Simulation summary

r2SCAN + SOC gives half-Heusler MgCuSb (remark: The undoped crystal's own electrons and holes change the coefficient by 10 μV/K or more up to 10²¹ per cm³ at 300 K, up to 10²¹ at 600 K and up to 10²¹ at 900 K, and the second set's often at heavier doping and lower temperature too. Those values hang on the overlap, and on giving electrons and holes the same relaxation time. r2SCAN can close a real gap. HSE06 gives these bands no gap) a S_undoped(300 K) with DOS scattering of 0 μV/K, a S_undoped(600 K) with DOS scattering of 2 μV/K and a S_undoped(900 K) with DOS scattering of 5 μV/K.
r2SCAN + SOC predicts that rhombohedral CdSnAsP in R3m, rhombohedral (remark: The undoped crystal's own electrons and holes change the coefficient by 10 μV/K or more up to 10²⁰ per cm³ at 300 K, up to 10²⁰ at 600 K and up to 10²⁰ at 900 K, and the second set's often at heavier doping and lower temperature too. Those values, of which some even have their sign reversed, hang on the overlap, and on giving electrons and holes the same relaxation time. r2SCAN can close a real gap. HSE06 gives these bands a gap of 0.05 eV) has a S_undoped(300 K) with DOS scattering of -101 μV/K, a S_undoped(600 K) with DOS scattering of -99 μV/K and a S_undoped(900 K) with DOS scattering of -85 μV/K.
r2SCAN + SOC predicts that Sc2HfS5 in Cmcm has a S_undoped(900 K) with DOS scattering of 842 μV/K.
r2SCAN + SOC gives orthorhombic SbSe in Imm2, orthorhombic (remark: The undoped crystal's own electrons and holes change the coefficient by 10 μV/K or more up to 10²⁰ per cm³ at 300 K, up to 10²⁰ at 600 K and up to 10²⁰ at 900 K, and the second set's often at heavier doping and lower temperature too. Those values, of which some even have their sign reversed, hang on the overlap, and on giving electrons and holes the same relaxation time. r2SCAN can close a real gap. HSE06 gives these bands a gap of 0.02 eV) a S_undoped(300 K) with DOS scattering of -34 μV/K, a S_undoped(600 K) with DOS scattering of -23 μV/K and a S_undoped(900 K) with DOS scattering of -29 μV/K.
r2SCAN + SOC gives orthorhombic Cu2MoO4 in Fddd, orthorhombic a S_undoped(900 K) with DOS scattering of 786 μV/K.
DFT-HSE06 gives hexagonal LiNdGe in P-62m, hexagonal a S_undoped(600 K) with DOS scattering of -47 μV/K and a S_undoped(900 K) with DOS scattering of -39 μV/K.
r2SCAN + SOC predicts that triclinic ordered Ba2SiTe2.5Se1.5 in P1, triclinic has a S_undoped(900 K) with DOS scattering of 201 μV/K.
r2SCAN + SOC predicts that orthorhombic Ag2GeTe2Se in Cmc2_1, orthorhombic (remark: The undoped crystal's own electrons and holes change the coefficient by 10 μV/K or more up to 10¹⁸ per cm³ at 300 K, up to 10¹⁹ at 600 K and up to 10²⁰ at 900 K, and the second set's often at heavier doping and lower temperature too. Those values, of which some even have their sign reversed, hang on the gap, and on giving electrons and holes the same relaxation time. r2SCAN usually makes a gap too narrow. HSE06 gives these bands a gap of 0.53 eV) has a S_undoped(300 K) with DOS scattering of -256 μV/K, a S_undoped(600 K) with DOS scattering of -128 μV/K and a S_undoped(900 K) with DOS scattering of -100 μV/K.
r2SCAN + SOC gives tetragonal PtS (platinum monosulfide) in P4_2/m, tetragonal (remark: The undoped crystal's own electrons and holes change the coefficient by 10 μV/K or more up to 10¹⁹ per cm³ at 600 K and up to 10²⁰ at 900 K, and the second set's often at heavier doping and lower temperature too. Those values, of which some even have their sign reversed, hang on the gap, and on giving electrons and holes the same relaxation time. r2SCAN usually makes a gap too narrow. HSE06 gives these bands a gap of 1.19 eV) a S_undoped(300 K) with DOS scattering of -560 μV/K, a S_undoped(600 K) with DOS scattering of -363 μV/K and a S_undoped(900 K) with DOS scattering of -249 μV/K.
r2SCAN + SOC gives tetragonal LiGe in I4_1/a, tetragonal (remark: The undoped crystal's own electrons and holes change the coefficient by 10 μV/K or more up to 10²⁰ per cm³ at 300 K, up to 10²⁰ at 600 K and up to 10²⁰ at 900 K, and the second set's often at heavier doping and lower temperature too. Those values, of which some even have their sign reversed, hang on the overlap, and on giving electrons and holes the same relaxation time. r2SCAN can close a real gap. HSE06 gives these bands no gap) a S_undoped(300 K) with DOS scattering of 25 μV/K, a S_undoped(600 K) with DOS scattering of 45 μV/K and a S_undoped(900 K) with DOS scattering of 47 μV/K.
r2SCAN + SOC gives stannite Cu2HgSnTe4 (remark: The undoped crystal's own electrons and holes change the coefficient by 10 μV/K or more up to 10²⁰ per cm³ at 300 K, up to 10²⁰ at 600 K and up to 10²⁰ at 900 K, and the second set's often at heavier doping and lower temperature too. Those values, of which some even have their sign reversed, hang on the overlap, and on giving electrons and holes the same relaxation time. r2SCAN can close a real gap. HSE06 gives these bands a gap of 0.19 eV) a S_undoped(300 K) with DOS scattering of -55 μV/K, a S_undoped(600 K) with DOS scattering of -66 μV/K and a S_undoped(900 K) with DOS scattering of -60 μV/K.
r2SCAN + SOC predicts that rhombohedral Cu2MgSe2 in R-3m, rhombohedral (remark: The undoped crystal's own electrons and holes change the coefficient by 10 μV/K or more up to 10¹⁸ per cm³ at 600 K and up to 10¹⁹ at 900 K, and the second set's often at heavier doping and lower temperature too. Those values, of which some even have their sign reversed, hang on the gap, and on giving electrons and holes the same relaxation time. r2SCAN usually makes a gap too narrow. HSE06 gives these bands a gap of 1.27 eV) has a S_undoped(600 K) with DOS scattering of -527 μV/K and a S_undoped(900 K) with DOS scattering of -327 μV/K.
r2SCAN + SOC predicts that tetragonal Cd2OTe in I-42d, tetragonal (remark: The undoped crystal's own electrons and holes change the coefficient by 10 μV/K or more up to 10²⁰ per cm³ at 300 K, up to 10²⁰ at 600 K and up to 10²¹ at 900 K, and the second set's often at heavier doping and lower temperature too. Those values, of which some even have their sign reversed, hang on the gap, and on giving electrons and holes the same relaxation time. r2SCAN usually makes a gap too narrow. HSE06 gives these bands a gap of 0.41 eV) has a S_undoped(300 K) with DOS scattering of -45 μV/K, a S_undoped(600 K) with DOS scattering of -35 μV/K and a S_undoped(900 K) with DOS scattering of -32 μV/K.
r2SCAN + SOC predicts that monoclinic TbS2 (terbium disulfide) in P2_1/c, monoclinic (remark: The undoped crystal's own electrons and holes change the coefficient by 10 μV/K or more up to 10¹⁸ per cm³ at 600 K and up to 10¹⁹ at 900 K, and the second set's often at heavier doping and lower temperature too. Those values hang on the gap, and on giving electrons and holes the same relaxation time. r2SCAN usually makes a gap too narrow. In the DFT code and without spin-orbit coupling, HSE06 gives these bands a gap of 1.06 eV) has a S_undoped(600 K) with DOS scattering of -458 μV/K and a S_undoped(900 K) with DOS scattering of -302 μV/K.
r2SCAN + SOC predicts that monoclinic K3BAs2 in C2/c, monoclinic has a S_undoped(900 K) with DOS scattering of -484 μV/K.
HSE06 + SOC predicts that AuSbTe in C2/c has a S_undoped(300 K) with DOS scattering of -395 μV/K, a S_undoped(600 K) with DOS scattering of -278 μV/K and a S_undoped(900 K) with DOS scattering of -211 μV/K.